Computed values

Within r2SCAN+rVV10, C25H20N2O8 in #1 is found to have a unit cell volume of 522.0 Å³ and a number of formula units Z of 1. Within r²SCAN, NbZn2Ge in #139 is found to have a unit cell volume (8 atoms) of 124.5 Å³.